compound; symmetry; case; method; result
RbMgRhCl6; P312, no. 149; -; G0W0+BSE; optical gap (lowest bright exciton) 4.234 eV
K2AgRhH6; P-3m1, no. 164; cell parameters taken from Rb2AgRhH6; G0W0+BSE; "optical gap (lowest bright exciton) 3.750 eV; n at 589 nm including e–h interaction 1.920"